Ga<sub>6</sub>Ge<sub>2</sub>Pd in P-62m, #189; r²SCAN; shortest Ga–Ge distance: 2.59 angstrom; shortest Pd–Ga distance: 2.62 angstrom
Cl<sub>6</sub>InKU in P-31c, #163; r2SCAN+U; shortest U–Cl distance: 2.64 angstrom; shortest In–Cl distance: 3.17 angstrom; shortest K–Cl distance: 3.19 angstrom